Calculated properties

compound  symmetry  system  functional  remark  result  measured
Mg₅SSe₄  Immm, No. 71  -  DFT-HSE06  -  calculated minimum direct energy gap 2.701 eV  -
AlB4N5  I-4  +3% biaxial strain in the (001) plane  rev-vdW-DF2  -  calculated minimum direct energy gap 5.105 eV  -
CsRb2TaTe4  I-42m  -  DFT-r2SCAN  -  calculated minimum direct energy gap 1.650 eV  -
Sr₂Sn intermetallic  Pnma, No. 62  (001) surface plane, 10.0 Å film  HSEsol  -  calculated minimum direct energy gap 0.476 eV  -
Ba2HgAsSb  P21/m  (010) surface, 4.7 Å film  DFT-HSE06  -  calculated minimum direct energy gap 1.781 eV  -
GeSi₂C₃  P3m1, No. 156  -  DFT-r2SCAN  -  calculated minimum direct energy gap 3.455 eV  -
corundum-type In₂O₃  -  +1.5% shear strain between [0001] and [1-100]  mTASK  -  calculated minimum direct energy gap 2.750 eV  unstrained In2O3 (cubic, Ia-3): band gap = 2.8 eV (direct)
CO₂  P4₂/mnm, No. 136  at 4 GPa  rVV10  doubtful: two programs disagree under rVV10  calculated minimum direct energy gap 7.061 eV  -
Tl₂Li₂SeTe  P4mm, No. 99  -  DFT-HSE06  -  calculated minimum direct energy gap 1.468 eV  -
CsNa₂PSe₄  I4̄2m, No. 121  -  DD-PBE0  -  calculated minimum direct energy gap 3.319 eV  -
Zn₂SiO₄ phase II  -  -  HSE06@PBE  -  calculated minimum direct energy gap 4.747 eV  Zn2SiO4 (willemite, R-3): band gap = 5.4 eV
Mg5HgO6  P-6m2  -  PBE0-1/3  -  calculated minimum direct energy gap 2.427 eV  -
Sc₂Ga₄AlInO₁₂  C2, No. 5  -  DD-r²SCANH  -  calculated minimum direct energy gap 5.663 eV  -
magnesium zinc sulfide MgZnS₂  Pnma, No. 62  (001) surface plane, 20.6 Å film  DFT-PBEsol  -  calculated minimum direct energy gap 2.189 eV  -
RuPSe  P2₁/c, No. 14  +1.5% biaxial strain in the (001) plane  DFT-HSE06  -  calculated minimum direct energy gap 1.566 eV; strain-induced change in total energy 9.329 meV per atom; average in-plane stress (tensile positive) 6.048 GPa  -
strontium tin telluride Sr₄SnTe₅  I4/mmm, No. 139  -  GW (G0W0@PBE)  -  calculated minimum direct energy gap 1.224 eV  -
C12H24N2Te2  P-1  -  DFT (LDA)  -  calculated minimum direct energy gap 0.990 eV  -
SrAg₂SiS₃Se  P1, No. 1  on the lattice of BaAg2SiS3Se  DFT-HSE06  doubtful  calculated minimum direct energy gap 2.604 eV  -
yttrium molybdenum nitride YMoN₃  Ama2, No. 40  +0.75% biaxial strain in the (010) plane  DFT-r2SCAN  -  calculated minimum direct energy gap 1.533 eV  -
Al4Te3SeAt4  P1  at 1 GPa  r²SCAN+D4  -  calculated minimum direct energy gap 1.534 eV  -
ZrCl₃Br  Pmn2₁, No. 31  on the lattice of SnCl3Br  r²SCAN+SOC  -  calculated minimum direct energy gap 4.255 eV  -
chalcopyrite CuBSe₂  I4̄2d, No. 122  -1.5% biaxial strain in the (001) plane  DFT-HSE06  -  calculated minimum direct energy gap 2.531 eV; 50th-percentile optical transition energy 6.329 eV; strain-induced change in total energy 3.898 meV per atom; average in-plane stress (tensile positive) -2.117 GPa  -
RbKAlF5  Pmmm  -  DFT-HSE06  -  calculated minimum direct energy gap 8.493 eV  -
copper silver indium sulfide CuAgIn₂S₄  I4̄, No. 82  -  DFT-PBEsol  doubtful: the gap is so narrow that the bands may be crossed or inverted  calculated minimum direct energy gap 0.050 eV  -
beryllium telluride BeTe  F4̄3m, No. 216  +0.5% uniaxial strain along [001]  DFT-PBEsol  -  calculated minimum direct energy gap 3.573 eV  unstrained BeTe (zinc blende, F-43m): smallest direct gap = 4.1 eV (300 K, optical reflection)
CTe2  Pbcn  -  HSEsol  -  calculated minimum direct energy gap 1.554 eV; hole eff. mass (directional harmonic avg.) 0.469 mₑ  -
C8H10N2O6  P1  +1.2% uniaxial strain along [100]  HSE06+D3(BJ)  -  calculated minimum direct energy gap 4.541 eV  -
magnesium tin bromide MgSnBr₆  R3̄, No. 148  -3% biaxial strain in the (0001) plane  GW (G0W0@HSE06)  -  calculated minimum direct energy gap 3.226 eV  -
rhombohedral BiAlO3  R3c  -  DFT-HSE06  -  calculated minimum direct energy gap 4.215 eV  -
ScBiSeTe₂  R3̄m, No. 166  -  HSE06+D3(BJ)  -  calculated minimum direct energy gap 1.176 eV  -
CsHBr₂  I4/mcm, No. 140  +0.75% shear strain between [110] and [001]  DFT-HSE06  -  calculated minimum direct energy gap 5.658 eV; strain-induced change in total energy -0.487 meV per atom; tangential stress 0.038 GPa  -
As₂O₃  P31c, No. 159  -  DFT-r2SCAN  -  calculated minimum direct energy gap 3.285 eV  As2O3 (monoclinic, P21/c): band gap = 4.0 eV